Computed values

Crystal & Symmetry & Method & Result \\
\hline
Zr4CuGa & I422 & r2SCAN & conventional cell volume 235.4 Å³; number of atoms in the cell 12; volume per atom 19.62 Å³ \\
YInGe$_{2}$O$_{7}$ & C2 & PBEsol & conventional cell volume 294.8 Å³; number of atoms in the cell 22; volume per atom 13.40 Å³ \\
Ba2Ag2Sn & C2/c & r2SCAN & conventional cell volume 618.6 Å³; number of formula units Z 4 \\
PtTaNbS$_{4}$Se$_{2}$ & Cm & rVV10 & conventional cell volume (18 atoms) 377.0 Å³; volume per atom 20.94 Å³ \\
TlCr3S5 & C2/m & r2SCAN & conventional cell volume 693.0 Å³; number of atoms in the cell 36 \\
Cu$_{2}$ZnZrS$_{4}$ & I-42m & PBE & conventional cell volume 326.1 Å³; number of atoms in the cell 16; volume per atom 20.38 Å³ \\
palladium diselenide (PdSe$_{2}$) & Pnnm & rMS-RPBEl & conventional cell volume 124.4 Å³; number of formula units Z 2; volume per atom 20.73 Å³ \\
AgIn & C2/m & PBEsol & conventional cell volume (4 atoms) 80.78 Å³ \\
PdAu$_{2}$Ga$_{3}$ & Pmc2$_{1}$ & r2SCAN & conventional cell volume 201.2 Å³; number of formula units Z 2 \\
Zr$_{5}$Se$_{8}$ & R-3m & PBEsol & conventional cell volume (hexagonal axes, 39 atoms) 890.0 Å³; volume per atom 22.82 Å³ \\
Ca$_{2}$HfZrSb$_{2}$P$_{2}$ & P2/m & rev-vdW-DF2 & conventional cell volume (8 atoms) 197.0 Å³ \\
TiMo2S4 & C2/m & PET-OMAD-S (machine-learned potential) & conventional cell volume 221.9 Å³; number of atoms in the cell 14; volume per atom 15.85 Å³ \\
FeTi$_{2}$Si$_{2}$ & P4/mbm & PBEsol & conventional cell volume 135.4 Å³; number of formula units Z 2 \\
Sr2Pd4Zn3In & P-4m2 & r2SCAN & conventional cell volume (10 atoms) 204.4 Å³ \\
Li$_{2}$CuMo$_{2}$O$_{8}$ & P-1 & PET-OMat-S (machine-learned potential) & conventional cell volume (Z = 1) 145.2 Å³ \\
La$_{2}$MgAs$_{2}$ & P4/mbm & r2SCAN & conventional cell volume 261.4 Å³; number of atoms in the cell 10 \\